β-CCuNS (No. 186)
functional: r2SCAN meta-GGA
1D u_rms(Cu) at 298 K: 0.144 Å
1D u_rms(C) at 298 K: 0.131 Å
1D u_rms(N) at 298 K: 0.156 Å
1D u_rms(S) at 298 K: 0.120 Å

eldfellite-type NaO8S2V
functional: r2SCAN+U
1D u_rms(Na) at 298 K: 0.166 Å
1D u_rms(V) at 298 K: 0.094 Å
1D u_rms(S) at 298 K: 0.095 Å
1D u_rms(O) at 298 K: 0.123 Å